[HSE06] Cs4Sn2BrCl3I4 [C2/m]: unit cell volume (28 atoms) = 1254 Å³
[EAM (force field)] B2 MgAg [Pm-3m]: unit cell volume (2 atoms) = 39.34 Å³
[GFN1-xTB (tight binding)] Ga8P4As3Sb [P3m1]: unit cell volume = 380.4 Å³, number of formula units Z = 1, volume per atom = 23.78 Å³
[CHGNet 0.3.0 (machine-learned potential)] wurtzite InAs [P6_3mc]: unit cell volume (Z = 2) = 118.8 Å³
[r2SCAN+rVV10] PdSb2 [Pnnm]: unit cell volume (6 atoms) = 141.7 Å³
[r2SCAN] Ag2AuGa [P4/mmm]: unit cell volume = 68.00 Å³, number of formula units Z = 1, volume per atom = 17.00 Å³
[r2SCAN] Ti2V2Ru [R-3m]: unit cell volume (hexagonal axes, Z = 3) = 216.2 Å³, volume per atom = 14.41 Å³
[PET-OMat-S (machine-learned potential)] CuAg5Sn2Sb2 [Pm]: unit cell volume (Z = 1) = 213.9 Å³, volume per atom = 21.39 Å³
[vdW-DF-cx] Nb2Zr2CN3 [R-3m]: unit cell volume (hexagonal axes) = 274.5 Å³, number of formula units Z = 3
[PBE] LiIrSn2 [Fm-3m]: unit cell volume = 287.8 Å³, number of formula units Z = 4
[EAM (force field)] MoWPt4 [Pmmn]: unit cell volume = 188.8 Å³, number of atoms in the cell = 12, volume per atom = 15.74 Å³
[r2SCAN+U+rVV10] FeMoCl6 [P-62m]: unit cell volume (16 atoms) = 396.5 Å³, volume per atom = 24.78 Å³